Ca3Y2S6 (C2/m, #12) was studied in DFT-r2SCAN, where its net magnetic moment equals 0.00 μB/formula unit.
Within DFT-r2SCAN, Ca2Mn2Si2C (C2/m, #12) is found to have a magnetic moment of 0.00 μB per formula unit.